Calculated properties

monoclinic niobium pentoxide (C2/m)
functional: OFR2
remark: doubtful: it relaxed to a cell whose proportions differ from the given one's by over 8%
cell volume V (Z = 2): 238.5 Å³

La2Mg3Ge3 (C2/m)
functional: r2SCAN
cell volume V (32 atoms): 773.4 Å³

monoclinic Y3Gd2SrNaO5Cl6 (Cm)
functional: HSE06
cell volume V (36 atoms): 800.3 Å³

Ca3Cr2Si3O12 (Ia-3d)
functional: r²SCAN+U
cell volume V (160 atoms): 1731 Å³

Mn8O (Fm-3m)
functional: vdW-DF-cx
remark: doubtful
cell volume V: 367.2 Å³
number of atoms in the cell: 36

tetragonal InPd2Zn (P4/mmm)
functional: HSE06
cell volume V (Z = 1): 63.44 Å³
volume per atom: 15.86 Å³

Na2S3 (C2/c)
functional: r²SCAN+rVV10
cell volume V (Z = 8): 879.2 Å³
volume per atom: 21.98 Å³

orthorhombic AlIn4PAs4 (Imm2)
functional: SOGGA11
cell volume V: 540.9 Å³
number of formula units Z: 2

C15 Ir2La
functional: vdW-DF3-opt2
cell volume V (Z = 8): 454.1 Å³

tetragonal NbYSrBaO6 (I-4)
functional: PET-OMAD-S (machine-learned potential)
cell volume V: 287.2 Å³
number of atoms in the cell: 20

trigonal ZnMgFr2I6 (P-3m1)
functional: PET-MAD-S 1.6+D3(BJ) (machine-learned potential)
cell volume V: 396.4 Å³
number of formula units Z: 1

SrCaPb2TeSe2S (Pm)
functional: PBEsol
cell volume V: 230.4 Å³
number of formula units Z: 1

cubic Co4CdMgO8 (F-43m)
functional: PBE
cell volume V: 574.2 Å³
number of atoms in the cell: 56

CrZn3P4 (P-1)
functional: r²SCAN+rVV10
cell volume V (16 atoms): 268.3 Å³

monoclinic B4P2AsSb (Cm)
functional: PET-MAD-S 1.6 (machine-learned potential)
cell volume V (16 atoms): 218.5 Å³
volume per atom: 13.65 Å³

tetragonal Cu2SrO2 (I4_1/amd)
functional: PBEsol
cell volume V (20 atoms): 287.2 Å³

CsAgTe (Pmma)
functional: r2SCAN
cell volume V: 248.8 Å³
number of atoms in the cell: 6

orthorhombic TiZrSr2O6 (Amm2)
functional: MACE-MPA-0+D3(BJ) (machine-learned potential)
cell volume V: 265.7 Å³
number of formula units Z: 2

monoclinic GaCl2I (C2/m)
functional: MACE-MPA-0+D3(BJ) (machine-learned potential)
cell volume V (16 atoms): 548.4 Å³

rhombohedral BiCuC2O6 (R-3)
functional: SevenNet-0 (machine-learned potential)
cell volume V (hexagonal axes, 30 atoms): 348.9 Å³
volume per atom: 11.63 Å³

hexagonal GaCuZr (P6_3/mmc)
functional: PBEsol
cell volume V: 96.51 Å³
number of atoms in the cell: 6
volume per atom: 16.09 Å³

tetragonal Pt9FeW2 (P4/mmm)
functional: HISS
cell volume V (12 atoms): 179.3 Å³

ScV2B2O (Cmmm)
functional: PBE
cell volume V (12 atoms): 119.5 Å³

tetragonal Mg4Ca2Eu5Ba (I4/mmm)
functional: PBEsol
cell volume V (24 atoms): 843.5 Å³
volume per atom: 35.15 Å³